Calculated properties

| compound | symmetry | system | method | remark | result |
|---|---|---|---|---|---|
| Ce4Ga2O4S5 | P1, #1 | - | r2SCAN | - | mean net atomic charge of Ce from Bader analysis 2.16 e; mean net atomic charge of Ga from Bader analysis 0.98 e; mean net atomic charge of O from Bader analysis -1.26 e; mean net atomic charge of S from Bader analysis -1.12 e |
| YMg3Rh | P21/m, #11 | - | r2SCAN | - | electric field gradient V_zz at Y 8.15 ×10²¹ V/m²; Y quadrupolar asymmetry parameter η_Q 0.11; electric field gradient V_zz at Rh 11.1 ×10²¹ V/m²; Rh quadrupolar asymmetry parameter η_Q 0.02 |
| Ca5Pd3N5 | P4/mmm, #123 | u: 9.3, j: 0.93, double counting: fixed, bands: pbesol, kelvin: 600 | PBEsol+DMFT at 600 K with U = 9.3 eV, J = 0.93 eV and a fixed double counting | - | relative DMFT spectral weight of the magnetic ions at the poorer gap edge (taken as 0 for no gap or a gap set by a wide band) 0.00 % |
| K2Ni3S4 | Fddd, #70 | negative charge carriers (e⁻) | r2SCAN + SOC | The undoped crystal's own electrons and holes change the coefficient by 10 μV/K or more up to 10¹⁹ per cm³ at 900 K, and the second set's often at heavier doping and lower temperature too. Those values hang on the gap, and on giving electrons and holes the same relaxation time. r2SCAN usually makes a gap too narrow. HSE06 gives these bands a gap of 2.20 eV | Seebeck coefficient α for a doping density of 1e+18/cm³ at 900 K -402 μV/K; Seebeck coefficient α for a doping density of 1e+19/cm³ at 900 K -525 μV/K; Seebeck coefficient α for a doping density of 1e+20/cm³ at 900 K -366 μV/K; Seebeck coefficient α for a doping density of 1e+21/cm³ at 900 K -166 μV/K |
| Mg2B2O5 | P-1 | Mg vacancy, site 2i at 0.27 0.63 0.9 | r2SCAN with HSE06 band edges | further charges may be stable | no. of unpaired electrons for defect charge -1 1; no. of unpaired electrons for defect charge -2 0.00 |
| LaRhPdSn2 | P4/nmm, #129 | - | r2SCAN | - | (ρλ)_max (worst transport axis) 32.3 ×10⁻¹⁶ Ω m² |
| orthorhombic Pt2Ge3(100) grown on orthorhombic W2C(101) | - | - | r2SCAN+rVV10 | - | work of interfacial separation 3.98 J/m2; minimum interfacial distance 2.18 angstrom; work function difference (Pt2Ge3 minus W2C) 0.36 eV |
| MgHg2S3 | Cc, #9 | under uniaxial strain of +2.4% in the [010] direction | PBEsol | - | cell volume per atom 24.6 A^3/atom |
| HfMnSi | Pnma | (101) surface, ending in HfSi over Hf | r2SCAN | - | half the trace of the surface stress tensor (tensile positive) 1.4 N/m |
| LaSn3NbW3O16 | P1, #1 | - | r2SCAN with independent particles and HSE06's gap, at 589 nm | - | birefringence at 589 nm (if below the direct band gap) 0.118; index of refraction at λ = 589 nm (if hν is below the direct bandgap) 2.24 |
| vanadium dioxide | P63mc, #186 | - | LDA | - | net magnetization 0.33 μB/atom |
| KMnSnCl5 | C2/c, #15 | - | r2SCAN+U+rVV10 shifted to the HSE06 gap | - | photon energy hν at the 1 per micron onset of direct absorption 4.01 eV; theoretical absorption onset relative to the band gap 0.13 eV; photon energy hν at the 10 per micron onset of direct absorption 4.20 eV; direct contribution to the absorption coefficient at 589 nm 0.00 per μm; ideal solar cell efficiency η (thickness L = 0.5 μm, direct absorption) 0.0 % |
| xenon dihydride | R-3m, #166 | non-spin-polarized | r2SCAN+rVV10 | - | formation energy 1.35 eV/atom |
| NaErS2 | R-3m, #166 | Zr-for-Er substitution | r2SCAN with HSE06 band edges | further charges may be stable; 4f levels left out | (+1/0) level relative to the valence band maximum 2.38 eV; (+1/0) level's depth below the conduction band minimum 0.87 eV |
| Ag3Au3Al2 | P-62m, #189 | - | r2SCAN | - | reflectivity (450 nm) 69 %; reflectivity (550 nm) 66 %; reflectivity (633 nm) 67 %; reflectivity (650 nm) 68 % |
| Sr2VO4 | Pna21 | - | r2SCAN+U | - | crystallographic density D_x 4.67 g/cm^3 |